{"formula": "chalcopyrite CdSiAs2", "sg": "I-42d", "case": "(110) surface, ending in As over CdSi, from the bulk band edges", "xc": "DFT-HSE06", "surface ionization energy [eV]": 5.3}
{"formula": "orthorhombic tin(II) oxide carbodiimide", "sg": "Pccn", "case": "N_Sn center, in equilibrium with the competing phases the host would decompose into", "xc": "r2SCAN with HSE06 band edges", "formation energy with Fermi level at valence band top (charge 0) [eV]": 3.17, "formation energy with Fermi level at valence band top (charge -1) [eV]": 3.18}